Simulation summary

InTaO4 (indium tantalate) [Cmcm], -1.6% biaxial strain in the (001) plane by M06-SX -> theoretical bandgap 5.1 eV
ordered Sr0.5Ca0.5CrO4 [I-4m2], at 300 K by DFT-r2SCAN -> constant-volume heat capacity 2.10 MJ/(m³ K)